Co₃Ge (space group Pm3̄m) by r²SCAN => unit cell volume 46.44 Å³, number of atoms in the cell 4, volume per atom 11.61 Å³
Co₃Ru₃Ni₂Cu₆ (space group Amm2) by SevenNet-0 (machine-learned potential) (remark: doubtful: it relaxed to a cell whose proportions differ from the given one's by over 8%) => unit cell volume (Z = 2) 339.8 Å³, volume per atom 12.14 Å³
Hf₃Sn (space group Pm3̄m) by MACE-MPA-0 (machine-learned potential) => unit cell volume 86.93 Å³, number of atoms in the cell 4
BaSr₂Fe₂O₆ (space group I4/mmm) by r²SCAN (remark: not the ground state) => unit cell volume (22 atoms) 317.7 Å³
(C₄H₈O₂)(Br₂) (space group C2/m) by vdW-DF2 => unit cell volume (32 atoms) 376.0 Å³
skutterudite CeRu₄Sb₁₂ by PBE+D3 => unit cell volume 794.2 Å³, number of formula units Z 2
CdTe (space group P6₃/mmc) by MACE-MPA-0 (machine-learned potential) => unit cell volume (4 atoms) 116.2 Å³
Hf₂Zn₃Al (space group R3̄m) by r²SCAN => unit cell volume (hexagonal axes, Z = 3) 293.8 Å³
Fe₄AlGe (space group P3m1) by r²SCAN => unit cell volume (6 atoms) 73.62 Å³
TaS2Br2 (space group P-1) by r2SCAN+rVV10 => unit cell volume (Z = 2) 243.5 Å³, volume per atom 24.35 Å³
Cs₃Cu₂I₅ (space group Pnma) by revTPSS (remark: it relaxed far from the starting structure) => unit cell volume (40 atoms) 1753 Å³, volume per atom 43.83 Å³
K₂AuAs (space group Cmcm) by PET-OMAD-S+D3(BJ) (machine-learned potential) => unit cell volume 419.6 Å³, number of atoms in the cell 16
arsenopyrite-type FeSbS by GGA-PBE => unit cell volume 200.4 Å³, number of atoms in the cell 12, volume per atom 16.70 Å³
C₂₄H₃₀O₁₈P₆Tb₂ (space group P1̄) by r2SCAN+rVV10 => unit cell volume 818.4 Å³, number of atoms in the cell 80
Cs₂KCrBrCl₅ (space group I4mm) by BEEF-vdW => unit cell volume (Z = 2) 670.1 Å³
MgHfNiZn (space group F4̄3m) by r2SCAN+rVV10 => unit cell volume 248.7 Å³, number of formula units Z 4, volume per atom 15.55 Å³
Nb5B2HSe (space group I4/mcm) by r²SCAN => unit cell volume 462.6 Å³, number of atoms in the cell 36
K4NiPdAs4 (space group C2/m) by GGA-PBE => unit cell volume (Z = 2) 566.1 Å³, volume per atom 28.30 Å³
Sn₃CGe₂ (space group I4̄m2) by LDA => unit cell volume (12 atoms) 284.7 Å³
SnSi7Ge8 (space group F-43m) by r²SCAN => unit cell volume 1418 Å³, number of formula units Z 4, volume per atom 22.16 Å³
3C-BaRuO₃ by GGA-PBEsol => unit cell volume (Z = 1) 62.82 Å³, volume per atom 12.56 Å³
Sc₂Pt₃Zn (space group P3̄m1) by r2SCAN+SOC => unit cell volume 98.90 Å³, number of formula units Z 1, volume per atom 16.48 Å³
GaSc₃O₆ (space group R3) by r²SCAN => unit cell volume (hexagonal axes) 337.3 Å³, number of formula units Z 3
Ti₃Cu₂ (space group I4/mmm) by revTPSS => unit cell volume 144.8 Å³, number of formula units Z 2